Calculated properties

[DFT (r2SCAN)] B20 RhSi (P213): volume of the conventional unit cell (Z = 4) = 102.6 Å³
[PET-OMat-S (machine-learned potential)] PdPt2Co3O6 (palladium platinum cobalt oxide) (C2/m): conventional cell volume (Z = 2) = 251.7 Å³
[hybrid DFT (HSE06)] KBaB5O9 (P21/c): cell volume = 811.5 Å³, number of formula units Z = 4
[DFT-PBEsol] LuBrI2 (P21/m): unit cell volume (Z = 2) = 294.2 Å³, volume per atom = 36.78 Å³
[HSE06+D3] CaZn2N2 (P-3m1): unit cell volume (Z = 1) = 59.25 Å³
[DFT (r2SCAN)] intermetallic Y2Ru2Al (C2/c): unit-cell volume = 405.0 Å³, number of formula units Z = 4
[DFT (r2SCAN)] TiMn2Ga5 (I4/mmm): unit cell volume (Z = 2) = 232.3 Å³
[DFT (r2SCAN)] CdHg3SeTe3 (R3m): volume of the unit cell (hexagonal axes) = 813.1 Å³, number of atoms in the cell = 24